Calculated properties

GaTaO4 in Pnc2, V on Ga's site
functional: r²SCAN, against HSE06's band edges
donor level below the CBM: 2.33 eV
acceptor ionisation energy (EA − EV): 4.07 eV
ionization energy of the deepest defect level, measured from the nearer band edge: 2.33 eV

Sr₄Ti₄O₁₁ (strontium titanium oxide) in Pmm2, no. 25
functional: r2SCAN
near-Fermi-level density of states (DOS, window half-width ≈ 0.4 eV): 0.240 states/eV per atom
DOS spin polarization near EF: 29.01 %
largest on-site spin moment: 0.268 Bohr magnetons

S1 Se3 Zn4 in R3m, no. 160, neutral V_Se defect, Wyckoff position 3a at (0, 0, 0.56), Se-rich limit
functional: r2SCAN
formation energy of the unrelaxed defect: 4.54 eV
net moment change: 0.0 Bohr magnetons

bixbyite In₂O₃, nearest-neighbor Sn_In–V_In pair
functional: HSE06
net spin moment at charge -2: 0 Bohr magnetons

Y2RuSn2 in Ibam
functional: r2SCAN
Y-site Vzz: -3.48 ×10²¹ V/m²
ηQ(Y): 0.89
Ru-site Vzz: 6.31 ×10²¹ V/m²
ηQ(Ru): 0.67
magnitude of CQ(Ru): 70.2 MHz
highest Ru NQR frequency: 19.6 MHz

ScAgZrS₄ (scandium silver zirconium sulfide) in Imma, no. 74
functional: HSE06
calculated widest gap in the density of states around EF: 1.437 eV
calculated energy separation between the highest filled and lowest empty states: 1.437 eV

intermetallic La₃RuIn in P1̄, no. 2
functional: r2SCAN
net magnetization: 0.09 Bohr magnetons per atom

orthorhombic NiGe in Pnma, at 600 K
functional: r2SCAN
Λ_median of heat-carrying phonons: 8.2 nm
v_median of heat-carrying phonons: 2.7 km s⁻¹
κ-weighted median phonon relaxation time: 2.8 ps

Fe2ZrAl in Fm-3m
functional: r2SCAN
real part of the dielectric function at 633 nm: 3.2
ε2 at 633 nm: 16

Se5 Sn2 Sr4 Te1 in C2/m, no. 12
functional: MACE-MPA-0 (machine-learned potential)
lowest zone-center optical phonon frequency (negative if imaginary): 27.05 cm⁻¹

Ga₂AlN₃ (gallium aluminum nitride) in P3m1, no. 156, (0001)-plane biaxial strain: -2%
functional: PET-OMat-S (machine-learned potential)
strain energy per atom: 12.47 meV per atom
mean biaxial stress (tension positive): -9.102 GPa

Hf₃MnN (hafnium manganese nitride) in Cmcm, no. 63
functional: r2SCAN
K0: 136 GPa